Calculated properties

Boltzmann equation in r2SCAN+rVV10 predicts that Bi2Se3 [R-3m] has a coherence fraction κC/(κP + κC) at 300 K from r2SCAN BTE calculations of 7.00 %, a ratio of κL in the most conductive direction to that in the least conductive at 300 K (Boltzmann transport, r²SCAN) of 3.34, a lattice thermal conductivity along the least conductive direction at 300 K (BTE, r2SCAN) of 0.80 W/m·K, a r2SCAN Boltzmann-equation mean phonon linewidth relative to frequency at 300 K of 3.60 % and a r²SCAN+rVV10 κl,avg at T = 300 K of 2.04 W/m·K. In experiments on Bi2Se3 (R-3m), the thermal conductivity is 2.4 W/(m K) (tetradymite, 300 K).

r2SCAN+DMFT at 600 K gives spinel LiTi2O4 a magnetic-ion PDOS normalized to the total DOS at the poorer DMFT gap edge (0 when the gap is absent or determined by a wide band) of 0.00 %.

DFT (r2SCAN) predicts that Mo2Fe3B2 [#65] has a real permittivity ε′ at 633 nm of 2.8 and an ε2 at 633 nm of 26.

r2SCAN shifted to the HSE06 gap gives MnAl2Se3S [#1] a refractive index (589 nm, 13° from c) of 2.34, a RI at 589 nm (vibration direction 41° from a) of 2.36 and an index of refraction at 30° to the b-axis for a wavelength of 589 nm of 2.37.

DFT (PBEsol) gives fluorite-type CuAl2 [#225] a formation energy of -0.18 eV/atom. Measurements on CuAl2 (θ, I4/mcm) find a formation enthalpy of -40.2 kJ/mol.

r2SCANh gives TiO2-II [#60] a net spin moment of 0.00 Bohr magnetons per atom.

DFT (PBEsol) gives V4MoMn5 [#123] a cell volume per atom of 11.7 Å3/atom.

r2SCAN+rVV10 and r2SCAN predicts that Ba2LuInSe5 [#36] has a Fröhlich coupling constant α for electrons of 1.15, an e⁻ polaron binding energy of 25 meV, an electron-polaron mass m_pol of 0.31 m₀, a hole–LO-phonon Fröhlich coupling αh of 2.13, a hole polaron binding energy of 46 meV and a polaron mass for holes of 1.4 m₀.